Sc2O3 (10-11) (R-3c, rhombohedral), outermost layer O, subsurface Sc / r2SCAN meta-GGA / computed forbidden gap width at the crystal surface: 3.98 eV
Ba2LaMoO6 (001) (C2/m, monoclinic), outermost layer a half layer of La, subsurface O / r2SCAN+U (remark: The ionisation energy lies outside the usual range, so it may be wrong) / computed forbidden gap width at the crystal surface: 0.79 eV
Cu2MgGeTe4 (001) (I-42m, tetragonal), outermost layer a half layer of Cu, subsurface 2 Te / r2SCAN+rVV10 / computed forbidden gap width at the crystal surface: 0.36 eV
BaNiPdO4 (101) (Imma, orthorhombic), outermost layer a half layer of Ni, subsurface Ba / r2SCAN+U / computed forbidden gap width at the crystal surface: 0.78 eV
C6H6Cl2FeN2S2 (001) (C2/c, monoclinic), outermost layer S, subsurface H / r2SCAN+rVV10 / computed forbidden gap width at the crystal surface: 1.07 eV
Li2SnTeO6 (100) (Pnn2, orthorhombic), outermost layer O, subsurface 2 O / r2SCAN meta-GGA / computed forbidden gap width at the crystal surface: 2.43 eV
spinel Ni2GeO4 (100), outermost layer a half layer of Ni2O4, subsurface Ge / r2SCAN+U / computed forbidden gap width at the crystal surface: 2.27 eV
RbCrO3Cl (100) (P21/c, monoclinic), outermost layer O, subsurface Rb / r2SCAN meta-GGA / computed forbidden gap width at the crystal surface: 2.83 eV